Q: What does r²SCAN give for Al<sub>2</sub>Ga<sub>3</sub>InAs<sub>2</sub>Sb<sub>4</sub> in P1?
A: The mean interatomic distance between indium and its 4 nearest neighbouring atoms is 2.735 Å.